First-principles data

NaPO3NH3 (P6_3) by r2SCAN => hydrostatic piezoelectric charge coefficient 9.5 pC/N, minimum principal converse piezoelectric coefficient d with the field along the polar axis 0.3 pC/N, largest shear piezoelectric strain constant 10.3 pC/N, largest squared coupling factor of the thickness-shear mode 6.5 %
NaOH·H2O (Pna2_1) by r2SCAN => hydrostatic piezoelectric charge coefficient 5.5 pC/N, minimum principal converse piezoelectric coefficient d with the field along the polar axis -11.4 pC/N, largest shear piezoelectric strain constant 21.3 pC/N, largest squared coupling factor of the thickness-shear mode 7.5 %
K2SiH6 (P6_3mc) by r2SCAN => hydrostatic piezoelectric charge coefficient 5.3 pC/N, minimum principal converse piezoelectric coefficient d with the field along the polar axis -0.9 pC/N, largest shear piezoelectric strain constant 9.6 pC/N, largest squared coupling factor of the thickness-shear mode 1.9 %
BaOHF (Imm2) by r²SCAN+rVV10 => hydrostatic piezoelectric charge coefficient 1.4 pC/N, minimum principal converse piezoelectric coefficient d with the field along the polar axis -0.6 pC/N, largest shear piezoelectric strain constant 5.2 pC/N, largest squared coupling factor of the thickness-shear mode 0.8 %
BaK2Br4 (I-42d) by r²SCAN+rVV10 => hydrostatic piezoelectric charge coefficient 0.0 pC/N, largest shear piezoelectric strain constant 8.3 pC/N, largest squared coupling factor of the thickness-shear mode 0.9 %
rhombohedral KIO3 (R3m) by r2SCAN => hydrostatic piezoelectric charge coefficient 47.8 pC/N, minimum principal converse piezoelectric coefficient d with the field along the polar axis -7.7 pC/N, largest shear piezoelectric strain constant 59.7 pC/N, largest squared coupling factor of the thickness-shear mode 36.2 %
Li2Ge2O5 (Ccc2) by r2SCAN => hydrostatic piezoelectric charge coefficient 1.0 pC/N, minimum principal converse piezoelectric coefficient d with the field along the polar axis -6.0 pC/N, largest shear piezoelectric strain constant 11.2 pC/N, largest squared coupling factor of the thickness-shear mode 8.8 %
β-NaFeO2-type InLiSe2 by r2SCAN => hydrostatic piezoelectric charge coefficient 0.7 pC/N, minimum principal converse piezoelectric coefficient d with the field along the polar axis -4.0 pC/N, largest shear piezoelectric strain constant 10.2 pC/N, largest squared coupling factor of the thickness-shear mode 2.0 %
Ca2ScVO6 (R3) by r2SCAN => hydrostatic piezoelectric charge coefficient 25.2 pC/N, minimum principal converse piezoelectric coefficient d with the field along the polar axis -1.4 pC/N, largest shear piezoelectric strain constant 60.7 pC/N, largest squared coupling factor of the thickness-shear mode 33.0 %
CuLuS2 (R3m) by r2SCAN => hydrostatic piezoelectric charge coefficient 0.2 pC/N, minimum principal converse piezoelectric coefficient d with the field along the polar axis -1.0 pC/N, largest shear piezoelectric strain constant 25.2 pC/N, largest squared coupling factor of the thickness-shear mode 5.5 %
Li2SnSe3 (Cc) by r²SCAN+rVV10 => hydrostatic piezoelectric charge coefficient 0.8 pC/N, largest shear piezoelectric strain constant 10.9 pC/N, largest squared coupling factor of the thickness-shear mode 2.5 %